Q: What does r2SCAN give for Al₃MnTi₄ (No. 123)?
A: The perceptual lightness L* is 78, the a* coordinate in CIELAB color space is 0.00, the b* is 0.00 and the CIELAB chroma C* is 0.00.

Q: What does AM05 give for PdCuZn2 (P4/mmm)?
A: The min. optical phonon freq. at Γ (imag. as negative) is 120.2 cm^-1.

Task: estimate the r²SCAN+U result for CaCr(CO3)2 (P-1).
Answer: magnetic moment 0.00 μB per atom

Q: What does r2SCAN give for the Cu₂GaInS₄(110) surface (No. 82) (outermost layer S, subsurface CuGa, from the bulk band edges)?
A: The CBM depth below vacuum is 4.53 eV.